Compound  Symmetry  System  Method  Remark  Result
IrF₃  No. 167  Fᵢ center  r2SCAN with HSE06 band edges  -  number of unpaired electrons per defect of charge +1 0.00; number of unpaired electrons per defect of charge 0 1; number of unpaired electrons per defect of charge -1 0.00
ordered Sn₀.₅Ge₀.₅O₂  No. 65  Va_Sn center  r2SCAN with HSE06 band edges  -  number of unpaired electrons per defect of charge +3 1; number of unpaired electrons per defect of charge +2 0.00; number of unpaired electrons per defect of charge +1 1; number of unpaired electrons per defect of charge 0 0.00; number of unpaired electrons per defect of charge -3 1; number of unpaired electrons per defect of charge -4 0.00
KSc₂F₇  No. 65  Fᵢ center  r2SCAN with HSE06 band edges  -  number of unpaired electrons per defect of charge +1 0.00; number of unpaired electrons per defect of charge 0 1; number of unpaired electrons per defect of charge -1 0.00
MgSi₂B₁₂  No. 62  Va_Si center, on the 4c site with fractional coordinates (0.08, 0.25, 0.87)  r2SCAN with HSE06 band edges  -  number of unpaired electrons per defect of charge +2 0.00; number of unpaired electrons per defect of charge 0 0.00; number of unpaired electrons per defect of charge -1 1; number of unpaired electrons per defect of charge -2 0.00; number of unpaired electrons per defect of charge -3 1
SiSe2  I4/mcm  B on Si's site  r2SCAN+rVV10 with HSE06 band edges  -  number of unpaired electrons per defect of charge 0 1; number of unpaired electrons per defect of charge -1 0.00
Ca₂Hf₇O₁₆  No. 148  Al_Hf center, Wyckoff position 18f (0.0, 0.37, 0.89)  r2SCAN with HSE06 band edges  -  number of unpaired electrons per defect of charge +1 0.00; number of unpaired electrons per defect of charge 0 1; number of unpaired electrons per defect of charge -1 0.00
Lu₅GaS₉  No. 2  Luᵢ center  r2SCAN with HSE06 band edges  further charges may be stable  number of unpaired electrons per defect of charge +3 0.00; number of unpaired electrons per defect of charge +2 1; number of unpaired electrons per defect of charge +1 0.00
Ag₂VO₂(AsO₄)  No. 2  Va_As center  r2SCAN with HSE06 band edges  -  number of unpaired electrons per defect of charge +1 0.00; number of unpaired electrons per defect of charge 0 1; number of unpaired electrons per defect of charge -1 2; number of unpaired electrons per defect of charge -2 1; number of unpaired electrons per defect of charge -3 2; number of unpaired electrons per defect of charge -4 1
chalcopyrite In₀.₅Al₀.₅As  -  Fe_In center  r2SCAN+rVV10 with HSE06 band edges  -  number of unpaired electrons per defect of charge 0 5; number of unpaired electrons per defect of charge -1 4
HgBeS₂  No. 122  Hg_S center  r2SCAN with HSE06 band edges  -  number of unpaired electrons per defect of charge +2 0.00; number of unpaired electrons per defect of charge +1 1; number of unpaired electrons per defect of charge -1 1
LaSeF  No. 194  Va_F center  r2SCAN with HSE06 band edges  -  number of unpaired electrons per defect of charge +1 0.00; number of unpaired electrons per defect of charge 0 1
Zn3TeS2  Cc  interstitial Te  r2SCAN with HSE06 band edges  -  number of unpaired electrons per defect of charge +2 0.00; number of unpaired electrons per defect of charge +1 1; number of unpaired electrons per defect of charge 0 0.00
Ba₂VN₃  No. 64  Va_Ba center, Wyckoff position 8f (0, 0.06, 0.15)  r2SCAN with HSE06 band edges  further charges may be stable  number of unpaired electrons per defect of charge -1 1; number of unpaired electrons per defect of charge -2 0.00
SrSc2F8  C2/m  F vacancy, site 4i at 0.39 0 0.22  r2SCAN with HSE06 band edges  -  number of unpaired electrons per defect of charge +1 0.00; number of unpaired electrons per defect of charge 0 1
AgCd2InS4  I-42m  N on S's site  r2SCAN+rVV10 with HSE06 band edges  -  number of unpaired electrons per defect of charge 0 1; number of unpaired electrons per defect of charge -1 0.00
AgInTeS  Cc  In vacancy  r2SCAN+rVV10 with HSE06 band edges  further charges may be stable  number of unpaired electrons per defect of charge +1 0.00; number of unpaired electrons per defect of charge 0 1; number of unpaired electrons per defect of charge -1 0.00; number of unpaired electrons per defect of charge -2 1
TlAlSiO4  Pnma  Ti on Al's site  r2SCAN with HSE06 band edges  further charges may be stable  number of unpaired electrons per defect of charge +1 0.00; number of unpaired electrons per defect of charge 0 1
Li₂O₂  No. 12  Va_O center  r2SCAN with HSE06 band edges  -  number of unpaired electrons per defect of charge 0 0.00; number of unpaired electrons per defect of charge -1 1; number of unpaired electrons per defect of charge -2 0.00
Ca₂Ti₃O₈  No. 12  Caᵢ center  r2SCAN with HSE06 band edges  further charges may be stable  number of unpaired electrons per defect of charge +2 0.00; number of unpaired electrons per defect of charge +1 1
Sr₅Ga₆O₁₄  No. 14  Mg_Ga center, 4e site (0.27, 0.09, 0.75)  r2SCAN with HSE06 band edges  -  number of unpaired electrons per defect of charge +2 1; number of unpaired electrons per defect of charge +1 0.00; number of unpaired electrons per defect of charge 0 1; number of unpaired electrons per defect of charge -1 0.00
MgZnSeS  No. 156  Li_Zn center  r2SCAN with HSE06 band edges  -  number of unpaired electrons per defect of charge +1 0.00; number of unpaired electrons per defect of charge 0 1; number of unpaired electrons per defect of charge -1 0.00
nowackiite (Cu₆Zn₃As₄S₁₂)  -  Co_Zn center  r2SCAN with HSE06 band edges  further charges may be stable  number of unpaired electrons per defect of charge 0 3; number of unpaired electrons per defect of charge -1 2
RbPaS₃  No. 221  N_S center  r2SCAN+rVV10 with HSE06 band edges  -  number of unpaired electrons per defect of charge +2 1; number of unpaired electrons per defect of charge +1 0.00; number of unpaired electrons per defect of charge -1 0.00
Sr₂CaBN₃  No. 123  Va_Sr center  r2SCAN with HSE06 band edges  further charges may be stable  number of unpaired electrons per defect of charge -1 1; number of unpaired electrons per defect of charge -2 0.00